Calculated properties

compound  symmetry  method  result
SrSc5In3 intermetallic  P63/mcm, No. 193  r²SCAN  μ_0M 0.094 T; spin polarization at the Fermi level 71 %
chromium vanadium tungsten oxide (CrVWO6)  P-31c, No. 163  r2SCAN+U  μ_0M 0.62 T
NiTeSe4  C2/m  r2SCAN+rVV10  μ_0M 0.023 T; spin polarization at the Fermi level 46 %
Rh9Y3GeB2  P-3m1, No. 164  r²SCAN  μ_0M 0.070 T; spin polarization at the Fermi level -40 %
HfZrMnFe intermetallic  F-43m, No. 216  r²SCAN  μ_0M 0.63 T; spin polarization at the Fermi level -36 %
europium copper arsenide (EuCu4As2)  R-3m, No. 166  r²SCAN  μ_0M 0.71 T; spin polarization at the Fermi level 41 %
CaY5Mg4  P4/mmm  r²SCAN  μ_0M 0.005 T; spin polarization at the Fermi level 1 %
Co7Ni intermetallic  Fm-3m, No. 225  r²SCAN  μ_0M 1.86 T; spin polarization at the Fermi level -68 %
Ba6Ir5O16  Cmce  r²SCAN  μ_0M 0.029 T; spin polarization at the Fermi level -66 %
Ni2Pd intermetallic  I4/mmm, No. 139  r²SCAN  μ_0M 0.59 T; spin polarization at the Fermi level -69 %
ytterbium americium niobium oxide (Yb2AmNbO6)  Pc, No. 7  r²SCAN  μ_0M 0.52 T; spin polarization at the Fermi level 100 %
copper ruthenium oxide (CuRu2O6)  P42/mnm, No. 136  r2SCAN+U  μ_0M 0.054 T; spin polarization at the Fermi level 26 %
rubidium lanthanum cerium sulfide (Rb3La2CeS6)  C2/m, No. 12  r2SCAN+rVV10  μ_0M 0.032 T
Ti6Mn5In intermetallic  Immm, No. 71  r²SCAN  μ_0M 0.42 T; spin polarization at the Fermi level -33 %
CaRu2 intermetallic  P63/mmc, No. 194  r²SCAN  μ_0M 0.22 T; spin polarization at the Fermi level -10 %
GdLi2IO6  R-3, No. 148  r²SCAN  μ_0M 0.69 T
VRb2Br2Cl4  I4/mmm, No. 139  r2SCAN+U+rVV10  μ_0M 0.047 T
lithium actinium molybdenum oxide (LiAc2MoO6)  P21/c, No. 14  r2SCAN+U  μ_0M 0.089 T
Eu2Cd2As3  C2/m  r2SCAN+rVV10  μ_0M 0.94 T; spin polarization at the Fermi level 62 %
PaPu2O8  P1  r²SCAN  μ_0M 0.33 T
La5GaSn2  I4/mcm  r²SCAN  μ_0M 0.12 T; spin polarization at the Fermi level 44 %
niobium tungsten selenide (Nb3WSe8)  Cm, No. 8  r2SCAN+rVV10  μ_0M 0.044 T; spin polarization at the Fermi level 90 %
MgFe3Al9 intermetallic  C2/m, No. 12  r²SCAN  μ_0M 0.29 T; spin polarization at the Fermi level -26 %
scandium antimonide (Sc5Sb)  P-62m, No. 189  r²SCAN  μ_0M 0.086 T; spin polarization at the Fermi level 6 %
NiPd3Pt12  P4/mmm  r²SCAN  μ_0M 0.21 T; spin polarization at the Fermi level -30 %
calcium bismuth chromium oxide (CaBiCrO5)  P21/c, No. 14  r2SCAN+U  μ_0M 0.092 T
sodium thallium tungsten fluoride (NaTlWF6)  P-31c, No. 163  r2SCAN+U  μ_0M 0.14 T
Ta6MnAl  Pm-3  r²SCAN  μ_0M 0.055 T; spin polarization at the Fermi level -20 %
Sr6Mg2N  Fm-3m  r²SCAN  μ_0M 0.042 T; spin polarization at the Fermi level 10 %
TiNbAu4 intermetallic  P4/mmm, No. 123  r²SCAN  μ_0M 0.13 T; spin polarization at the Fermi level -3 %
titanium iron germanide (TiFeGe)  I4/mmm, No. 139  r²SCAN  μ_0M 0.68 T; spin polarization at the Fermi level 11 %
chromium uranium selenide (Cr2USe6)  C2/m, No. 12  r2SCAN+rVV10  μ_0M 0.33 T